DFT results

compound, space group, case, functional, remark, result
Y2AgAuS4, P-6m2, -, r2SCAN+rVV10, -, shortest Au–S distance 2.28 Å; shortest Ag–S distance 2.34 Å; shortest Y–S distance 2.73 Å
InP(110)–Ti5Si3 interface, -, -, r²SCAN, -, interfacial energy per unit area (γ_int) 0.36 J/m2
NbPt6Sc, P4/mmm, -, r²SCAN, -, principal EFG component Vzz at the Sc site 0.43 ×10²¹ V/m²; (Vxx − Vyy)/Vzz at the Sc site 0.00; modulus of the scandium nuclear quadrupole coupling e²Qq/h 2.28 MHz; highest pure quadrupole resonance frequency of scandium 0.488 MHz; principal EFG component Vzz at the Nb site 0.30 ×10²¹ V/m²; (Vxx − Vyy)/Vzz at the Nb site 0.00
HgReTi2, Fm-3m, -, r2SCAN+rVV10, -, calculated density 12.29 g cm⁻³; signed distance to the hull of all other phases (positive above) 175 meV/atom; energy of cohesion 4.81 eV/atom; density of states at the Fermi energy 0.61 per eV per atom
CoAsO4, C2/m, -, r2SCAN+D3(BJ), -, cell parameter a 10.21 Å; unit-cell edge length b 2.824 Å; c lattice constant 4.839 Å; calculated density 5.321 g cm⁻³; mean distance to the closest neighbouring atom 1.849 Å; angle β between the conventional lattice vectors a and c 117.7 °
Ga2RuSrZn, P4/mmm, -, r²SCAN, -, 4p-projected electron count per Ga site in the occupied bands 2.3; EF-referenced center of mass of the occupied Ga 4p partial DOS -2.84 eV
Sn2TaTi5, P-4m2, -, r²SCAN, -, shortest Ti–Ta distance 2.62 Å; nearest-neighbour Ti–Ti distance 2.62 Å; shortest Ti–Sn distance 2.91 Å
Cu2SSiTe3Zn (11-1) surface, Cm, -, r²SCAN, -, E_surf 0.4 J/m2
Nb5Si2, Cmmm, -, r²SCAN, -, E_form -0.5 eV/atom
TiAl3-type Pd3Ta, -, -, PBEsol with spin–orbit coupling, -, electron–phonon coupling constant λ 0.17; percentage of the electron-phonon coupling constant λ from the three lowest branches 33 %; Tc 0.00 K; superconducting critical temperature Tc (anisotropic calculation) 0.00 K; electronic specific heat coefficient γ including electron-phonon enhancement 3.7 mJ/(K² mol of formula units); N_↑(EF) + N_↓(EF) 0.34 per eV per atom
Hg2SSeTl4, P2/m, -, MACE-MPA-0 (machine-learned potential), doubtful: it relaxed to a cell whose proportions differ from the given one's by over 8%, B0 8 GPa
Rb2O(111) [Fm-3m]/RhF3(0001) [R-3c] interface, -, -, r2SCAN+rVV10 with HSE06 band edges, -, valence band step from the substrate to the film 1.87 eV; conduction band step from the substrate to the film 1.41 eV
Ca2Li2S6U, C2/m, -, r²SCAN, -, effective hole mass 14° away from the [10−1] direction 1.2 m_0; hole effective mass along [010] 2.5 m_0; effective hole mass 10° away from the [101] direction 5.6 m_0
Mo2NW, P-1, -, r²SCAN, -, E_form -0.2 eV/atom
Al2Ge2MgSr, P-3m1, -, PET-OMAD-S (machine-learned potential), -, elastic constant C44 38.98 GPa; Poisson's ratio from the Hill-averaged bulk and shear moduli 0.255; aggregate compressional wave velocity VP 4.560 km s⁻¹; transverse wave speed cT in a polycrystalline solid 2.614 km s⁻¹; θD from the mean sound velocity 313.7 K
As2MnTi, P-3m1, -, r²SCAN, -, reflectance at 450 nm 43 %; reflectance at 550 nm 48 %; reflectance at 633 nm 50 %; reflectance at 650 nm 50 %
EuNaTl2, Fm-3m, -, r²SCAN, -, unscreened intraband plasma energy 4.23 eV; lowest plasmon energy 10.46 eV; plasmonic FOM (−Re ε/Im ε) at 633 nm 1.3; solar-weighted absorptance of an optically thick sample 28 %; luminous transmittance of a 10 nm thick film 39 %; absorptive part ε2 of the interband dielectric function averaged from 800 to 2500 nm 46
F6Fr2HgNa, Fm-3m, -, r²SCAN, -, volume-normalized absorption cross section of a small nanosphere in water (400–700 nm) 14 μm²/μm³; volume-normalized absorption cross section of a small nanosphere in water (700–1350 nm) 1.5 μm²/μm³
PdSe2/MoSe2 vdW heterojunction, -, -, r2SCAN+rVV10 with HSE06 band edges, this method failed a lab check: barrier for holes, valence band step from the top layer to the bottom layer 0.328 eV
MgScIrSn, F-43m, -, PBEsol, -, elastic constant C44 91.98 GPa; Poisson's ratio from the Hill-averaged bulk and shear moduli 0.363
Cr2F8Mo, C2/m, -, HSE06, -, calculated spin-resolved band gap (one channel) 4.63 eV
Ca2NPZn, P21/m, at 300 K, r²SCAN, -, Λ_median of heat-carrying phonons 32 nm; median group velocity vg of the heat carriers 3.2 km s⁻¹; median heat-carrier lifetime 9.6 ps
La5Nb2O12, C2/m, "neutral point defect Va_{La}, site 4i at 0.31 0 0.67, La-rich", r²SCAN, "Another defect let the crystal relax to a form that is 5 meV per atom lower, so the crystal is unstable at 0 K", formation energy of the unrelaxed defect 10.84 eV; change in total magnetization 1 μ_B
NbTi, P4/nmm, -, r²SCAN, -, PDOS(EF) of titanium 3d orbitals per eV per atom of Ti 1.25; PDOS(EF) of niobium 4d orbitals per eV per atom of Nb 1.01
TiNiIn5, P4/mmm, -, HSE06, without LO-TO splitting, ω_max(Γ) 195 cm-1
CaRh1.5V0.5O4, Pnma, substitutionally disordered alloy, r2SCAN+U, -, volume per atom 11 Å^3/atom
NaZn4Sb3, P63/mmc, -, r²SCAN, -, calculated density 5.44 g cm⁻³
double perovskite Ca2MgO6W, -, point defect Gd_{Ca}, r2SCAN with HSE06 band edges, "further charges may be stable; Its formation energy is below zero at every Fermi level, so either the crystal takes up this defect in bulk, or a competing phase that would limit it isn't listed, or that is only the error of Gd's chemical potential", zero-phonon line for hole capture in charge state 0 3.93 eV; relaxation energy for hole capture in charge state 0 0.95 eV; average vibrational quantum for hole capture by a center of charge 0 81 meV; lower bound on the electron–phonon coupling strength (Huang–Rhys S) for hole capture at defect charge 0 11.7; classical barrier for nonradiative hole capture in charge state 0 2.36 eV; peak emission energy Eem for hole capture at charge 0 (if radiative) 2.99 eV
LaO8P2Sc (0001) surface, P-3m1, "top layer a half-occupied layer of LaO2, then P", r²SCAN, -, E_surf 1.0 J/m2
Al8GeRh2, C2/m, -, r²SCAN, -, ⟨V_Bader⟩(Rh) 32.8 Å^3; ⟨V_Bader⟩(Ge) 25.0 Å^3
Cs3Bi2I6Cl3, P-3m1, -, r2SCAN+rVV10, -, volume per atom 42 Å^3/atom
InN3O9, R-3c, start: r²SCAN, G0W0@r2SCAN, -, minimum direct G0W0 band gap (r2SCAN starting point) 7.19 eV; lowest direct bandgap relative to the fundamental bandgap (one-shot GW from r2SCAN) 0.00 eV